Calculated properties

## Si4C (C2, monoclinic), phosphorus on the silicon site (P_Si) (site 4 of 5), 1 in every 32 substituted
DFT (r2SCAN) results
length of lattice vector a: 10.95 angstrom
b-axis length: 4.990 angstrom
c: 7.824 angstrom
mean dopant-site bond length (CN = 2): 1.926 angstrom
relative change in mean atomic volume: -0.550 %

## Zr3Sc2Sb3 (P63/mcm, hexagonal)
DFT (r2SCAN) results
absolute value of eQV_zz/h at the zirconium nucleus: 17.2 MHz
Zr NQR frequency ν_NQR (highest line): 5.15 MHz
principal component of the electric field gradient at the antimony site: 10.7 ×10²¹ V/m²
Sb quadrupolar asymmetry parameter η_Q: 0.73
absolute value of eQV_zz/h at the antimony nucleus: 140 MHz
Sb NQR frequency ν_NQR (highest line): 38.8 MHz

## dicalcium germanide (Fm-3m, cubic)
hybrid DFT (HSE06) results
calculated direct band gap: 1.08 eV
calculated E_g (with SOC): 1.01 eV

## Ca4GeP4 (P42/nmc), C on P's site
r2SCAN with HSE06 band edges results
remark: further charges may be stable
number of unpaired electrons in the +2 charge state: 1
number of unpaired electrons in the 0 charge state: 1
number of unpaired electrons in the -1 charge state: 0.00

## Hg2InBr (Cmcm)
r2SCAN+rVV10 results
absolute value of eQV_zz/h at the bromine nucleus: 6.58 MHz
Br NQR frequency ν_NQR (highest line): 3.53 MHz

## Ga4NP2As (R3m, rhombohedral)
r2SCAN0 results
cell volume per atom: 18 Å^3/atom

## CrAlInF6 (C2, monoclinic), at a temperature of 300 K
r2SCAN+U results
phonon frequency below which 50% of the heat is carried: 51 cm⁻¹
phonon frequency below which 90% of the heat is carried: 387 cm⁻¹

## orthorhombic Pd2B(110) contact on monoclinic HgCdO2(100)
r2SCAN+rVV10 with HSE06 band edges results
remark: this method failed a lab check: a barrier's change between two metals on one substrate
barrier height Φ_Bn: 0.09 eV
barrier height Φ_Bp: 1.76 eV

## Er2Ge2O7 (P41212)
r2SCAN shifted to the HSE06 gap results
remark: 4f levels left out
direct absorption edge (α = 1 μm⁻¹): 5.81 eV
calculated absorption onset relative to the band gap: 0.04 eV
direct absorption edge (α = 10 μm⁻¹): 6.68 eV
direct absorption coefficient at 589 nm: 0.00 per μm
limiting efficiency of a 0.5-micrometre-thick solar cell based on the direct absorption spectrum: 0.0 %

## LaTlGeSe4 (Pbca, orthorhombic), vacant selenium site (Va_Se), multiplicity 8, Wyckoff letter c, fractional position 0.09, 0.66, 0.7
hybrid DFT (HSE06) results
remark: further charges may be stable
(+2/0) transition level above the valence band: 0.57 eV
(+2/0) transition level below the conduction band: 1.42 eV

## Nb2TaTiN4 (P4mm, tetragonal), constrained to the HfTaNb2N4 lattice
DFT (r2SCAN) results
mean distance to the closest neighbouring atom: 2.205 angstrom
average distance from the Ti site to its 6 nearest neighbors: 2.212 angstrom

## C16H14ClNO (P21, monoclinic)
r2SCAN+rVV10 shifted to the HSE06 gap results
refractive index (589 nm, 4° from c): 1.73
refractive index n_b at 589 nm: 1.84
n(589 nm) nearly ⊥ bc: 1.84